[r2SCAN meta-GGA] alpha-lithium aluminum hexahydride(11-20) slab: surface energy per unit area = 0.5 J m⁻²
[PBE0+SOC] BiGaF6 (space group R-3), -1% isotropic strain within the (11-20) plane: lowest optical phonon frequency at Γ (imaginary shown as negative) = 83.33 cm^-1
[HSE06 hybrid DFT] BaBe2N2 (space group I4/mcm), neutral V_{N}, 30-site supercell, all Δμ = 0 relative to the elemental phases (remark: doubtful: it includes the strain energy of another functional's geometry): E_f = 4.3 eV
[r2SCAN meta-GGA] Ta6CrPt (space group I4/mmm): reflectance (λ = 450 nm) = 53 %, reflectance (λ = 550 nm) = 58 %, reflectance (λ = 633 nm) = 63 %, reflectance (λ = 650 nm) = 64 %
[r2SCAN meta-GGA] YCuS2 (space group P2_12_12_1): second-order elastic constant C44 = 40.7 GPa, second-order elastic constant C55 = 45.3 GPa, second-order elastic constant C66 = 45.0 GPa
[r²SCAN+rVV10] C14H13N3OS (space group P-1): conduction-band effective mass at 18° from [101] = 1.8 m0, conduction-band effective mass at 17° from [011] = 4.4 m0, conduction-band effective mass at 10° from [11−1] = 8.7 m0
[HSE06 hybrid DFT] SiPN3 (space group P21): lattice thermal conductivity along the most conductive direction at 300 K from the Boltzmann transport equation with HSE06 = 119.29 W/m·K, relative increase in HSE06 κph at T = 300 K with all elements monoisotopic = 0.8 %
[r2SCAN meta-GGA] Ba5B4O10F2 (space group C2/c), (10-1) surface, ending in Ba over O: outward relaxation of surface Ba atoms relative to the slab center = -0.11 Å
[r²SCAN+SOC] Hg2SnSiP4 (space group I-4): harmonic average of the effective mass of holes over crystal directions = 0.190 m0
[r2SCAN meta-GGA] Y7SiSe5 (space group Cmcm): plasma frequency = 2.11 eV, RMS Fermi velocity = 3.04 ×10⁵ m/s, bulk resistivity × electron mean free path = 36.0 ×10⁻¹⁶ Ω m², lowest free-carrier plasma energy = 1.83 eV, plasma frequency along the direction where it is highest = 2.35 eV, electrical resistivity times electron mean free path (ρ·λ) for transport along the best axis = 28.6 ×10⁻¹⁶ Ω m²
[r²SCAN+rVV10] iodine dioxide (space group P2_1/c): formation energy relative to the convex hull = 13 meV atom⁻¹, cohesive energy (E_coh) = 2.64 eV per atom, volumetric mass density = 5.56 g/cc, spin-orbit-corrected formation energy per atom = -0.246 eV per atom; vs expt.: density 4.97 g/cm³
[DD-RSH-CAM] ZnGa2GeN4 (space group I-42m), Ga_{Ge} (remark: further charges may be stable): (0/+) CTL above the VBM = 0.35 eV, (0/+) CTL below the CBM = 3.08 eV, (-/0) CTL above the VBM = 0.70 eV, (-/0) CTL below the CBM = 2.74 eV
[r2SCAN meta-GGA] Ti3Ta2B6 (space group Cmmm): imaginary part of the dielectric constant due to interband transitions at 3 eV = 15, imaginary part of the dielectric constant due to interband transitions at 5 eV = 9.8
[r2SCAN meta-GGA] Ag2PSe4 (space group Cmcm): mean atomic volume = 24 A^3/atom
[r²SCAN+rVV10] non-crystalline SiO2/La2O3-doped GeO2 (10.3 mol% SiO2 and 2.6 mol% La2O3) (remark: a learned potential made the glass; this method failed its lab check; its conductivities tend to be low): vibrational thermal conductivity at 100 K in the Allen–Feldman model = 0.380 W/m·K, vibrational thermal conductivity at 150 K in the Allen–Feldman model = 0.478 W/m·K, vibrational thermal conductivity at 200 K in the Allen–Feldman model = 0.536 W/m·K, vibrational thermal conductivity at 250 K in the Allen–Feldman model = 0.576 W/m·K, vibrational thermal conductivity at 400 K in the Allen–Feldman model = 0.641 W/m·K, vibrational thermal conductivity at 500 K in the Allen–Feldman model = 0.663 W/m·K
[a dielectric-dependent hybrid + SOC] interface of K0.5Ag0.5TaO3 with K0.5Na0.5Ta0.25Nb0.75O3 on a (001) PbSn0.5Ti0.5O3 substrate: barrier height for holes going from K0.5Ag0.5TaO3 to K0.5Na0.5Ta0.25Nb0.75O3 = 0.086 eV, calculated band gap Eg of K0.5Ag0.5TaO3 = 3.566 eV, calculated band gap Eg of K0.5Na0.5Ta0.25Nb0.75O3 = 3.066 eV
[r²SCAN with HSE06 band edges] GeSiO4 (space group P3_121), N_{O}, on the 6c site with fractional coordinates (0.13, 0.72, 0.79): number of unpaired electrons in the +1 charge state = 2, number of unpaired electrons in the 0 charge state = 1, number of unpaired electrons in the -1 charge state = 0.00
[DFT (PBEsol)] Rb2BaCd2S4 (space group C2/m), at the lattice parameters of Cs2BaCd2S4: calculated band gap = 1.6 eV
[N12] C4H8N3O4As (space group P1), pressure: 0.5 GPa (remark: doubtful): harmonic average of the effective mass of holes over crystal directions = 5.219 m0
[HSE06 with spin-orbit coupling] Ba2CdAs2 (space group Cmc2_1): calculated band gap = 1.0 eV
[r²SCAN+rVV10] Pb(111) on SiO2(0001) (quartz structure) (remark: this method failed a lab check: a work of adhesion's change between two substrates): work of separation W_sep = 0.220 J m⁻², work of adhesion (capped at twice the metal surface energy) = 0.224 J m⁻², Young's contact angle = 121 degrees; vs expt.: Pb on SiO2: work of adhesion 0.203 J/m² (1000 K, liquid metal, in He, sessile drop)
[r2SCAN meta-GGA] Rb2TlAsF6 (space group R3): mean atomic volume = 20 A^3/atom
[r2SCAN meta-GGA] Ba2In4GaSn3 (space group P-4m2): L* value = 82, CIELAB a* = -1, CIE 1976 b* coordinate = -1, C* value in CIELAB color space = 1
[r²SCAN+rVV10] Cr(110) bonded to ZnWO4(010) (wolframite structure): interfacial spacing d = 1.27 Å